tetragonal Ni<sub>12</sub>VGe<sub>3</sub> (space group P4/mmm)
functional: DFT-r2SCAN
formation energy relative to the convex hull: 1 meV/atom
cohesive energy: 4.75 eV per atom
DOS(E<sub>F</sub>): 0.29 per eV per atom
bare electronic specific heat coefficient γ: 10.9 mJ/(mol K²)
theoretical density: 9.20 g cm⁻³

monoclinic In<sub>4</sub>SbS<sub>8</sub> (space group Cm)
functional: r2SCAN+rVV10
formation energy relative to the convex hull: 117 meV/atom
cohesive energy: 3.47 eV per atom
DOS(E<sub>F</sub>): 0.05 per eV per atom
bare electronic specific heat coefficient γ: 1.4 mJ/(mol K²)
theoretical density: 4.26 g cm⁻³
spin-orbit-corrected formation energy per atom: -0.540 eV per atom

ScMn2B2 (space group I4/mmm)
functional: DFT-r2SCAN
formation energy relative to the convex hull: 53 meV/atom
cohesive energy: 5.06 eV per atom
DOS(E<sub>F</sub>): 0.39 per eV per atom
bare electronic specific heat coefficient γ: 4.60 mJ/(mol K²)
theoretical density: 5.33 g cm⁻³

orthorhombic SnTi<sub>2</sub>Hf (space group Cmcm)
functional: DFT-r2SCAN
formation energy relative to the convex hull: 0.0 meV/atom
cohesive energy: 5.09 eV per atom
DOS(E<sub>F</sub>): 0.36 per eV per atom
bare electronic specific heat coefficient γ: 3.40 mJ/(mol K²)
theoretical density: 8.49 g cm⁻³
spin-orbit-corrected formation energy per atom: -0.345 eV per atom

orthorhombic Cu<sub>4</sub>PtPd (space group Cmcm)
functional: DFT-r2SCAN
formation energy relative to the convex hull: 12 meV/atom
cohesive energy: 4.36 eV per atom
DOS(E<sub>F</sub>): 0.30 per eV per atom
bare electronic specific heat coefficient γ: 4.32 mJ/(mol K²)
theoretical density: 12.05 g cm⁻³
spin-orbit-corrected formation energy per atom: -0.129 eV per atom

Hf2Se3 (space group Cc)
functional: DFT-r2SCAN
formation energy relative to the convex hull: 18 meV/atom
cohesive energy: 5.51 eV per atom
DOS(E<sub>F</sub>): 0.44 per eV per atom
bare electronic specific heat coefficient γ: 5.15 mJ/(mol K²)
theoretical density: 8.73 g cm⁻³
spin-orbit-corrected formation energy per atom: -1.443 eV per atom

tetragonal Sn<sub>4</sub>Au<sub>3</sub>IrBa<sub>2</sub> (space group P-4m2)
functional: DFT-r2SCAN
formation energy relative to the convex hull: 56 meV/atom
cohesive energy: 4.01 eV per atom
DOS(E<sub>F</sub>): 0.54 per eV per atom
bare electronic specific heat coefficient γ: 12.7 mJ/(mol K²)
theoretical density: 9.95 g cm⁻³
spin-orbit-corrected formation energy per atom: -0.566 eV per atom

rhombohedral CuCa<sub>2</sub>Si (space group R3m)
functional: r2SCAN+rVV10
formation energy relative to the convex hull: 50 meV/atom
cohesive energy: 3.72 eV per atom
DOS(E<sub>F</sub>): 0.73 per eV per atom
bare electronic specific heat coefficient γ: 6.88 mJ/(mol K²)
theoretical density: 2.65 g cm⁻³